When SnY$_4$AsTe$_2$ (#10) is calculated with r2SCAN+rVV10, the principal EFG component V$_{zz}$ at the Sn site is 1.22 ×10²¹ V/m², the η$_Q$(Sn) is 0.26, the principal EFG component V$_{zz}$ at the As site is -1.42 ×10²¹ V/m², the η$_Q$(As) is 0.87, the modulus of the arsenic nuclear quadrupole coupling e²Qq/h is 10.6 MHz and the position of the highest-frequency peak in the arsenic NQR spectrum is 5.95 MHz.

When CsCaScBr6 (P312) is calculated with r2SCAN+rVV10, the principal EFG component V$_{zz}$ at the Cs site is -4.53 ×10²¹ V/m², the η$_Q$(Cs) is 0.00, the modulus of the cesium nuclear quadrupole coupling e²Qq/h is 0.375 MHz, the position of the highest-frequency peak in the cesium NQR spectrum is 0.080 MHz, the principal EFG component V$_{zz}$ at the Ca site is 0.46 ×10²¹ V/m² and the η$_Q$(Ca) is 0.00.